{"formula": "As₃PO₄F₄", "sg": "No. 1", "xc": "rVV10", "volume of the conventional unit cell (12 atoms) [Å³]": 195.2}
{"formula": "AlAuNb", "sg": "No. 194", "xc": "MACE-MPA-0 (machine-learned potential)", "unit cell volume (6 atoms) [Å³]": 100.7, "volume per atom [Å³]": 16.79}
{"formula": "BaCaBi", "sg": "I4/mmm", "xc": "SevenNet-0 (machine-learned potential)", "unit cell volume [Å³]": 472.2, "number of atoms in the cell": 12, "volume per atom [Å³]": 39.35}
{"formula": "K₂I₃Br", "sg": "No. 12", "xc": "PBEsol", "cell volume [Å³]": 591.9, "number of formula units Z": 2}